PBE+D3(BJ) run on W3S5Se (Cm, monoclinic), +1% biaxial strain in the (001) plane finished: lowest ω_opt(Γ) (< 0 if imaginary) = 127.8 cm⁻¹